Simulation summary

* rhombohedral Ta$_{2}$GaC in R$\bar{3}$m: HSE03+SOC (remark: doubtful: it includes the strain energy of another functional's geometry) energy relative to the R3m phase 105.2 meV/atom
* cubic indium monoselenide in F$\bar{4}$3m: RPA@r2SCAN energy relative to the R3m phase 385.9 meV/atom